At the r2SCAN+rVV10 level, monoclinic ZrCoRbSe$_3$ (P2$_1$/m) shows an electron density of states mass of 0.95 m_e, an effective density of conduction states at 300 K of 2.3e+19 per cm³, a distance to the next conduction band of its spin of 0.24 eV, a hole mass of 3.9 m_e, a hole density of states mass of 9.1 m_e and an effective density of valence states at 300 K of 6.9e+20 per cm³.
At the DFT-r2SCAN level, monoclinic GaIr$_2$Ba$_2$ (C2/c) shows a unscreened plasma energy of free electrons of 2.59 eV, a least unscreened plasma energy over polarisations of 2.07 eV, a lowest plasmon of 11.19 eV, a sunlight absorbed by an opaque piece of 52 %, a daylight through a 10 nm film of 26 % and a width of hyperbolic range of 0.00 eV.